CsCoCrF6 (space group C2/m) by r²SCAN+U => electron effective mass 2.40 m₀
Li₂HgZnCl₆ (space group R3, rhombohedral) by r²SCAN => electron effective mass 0.54 m₀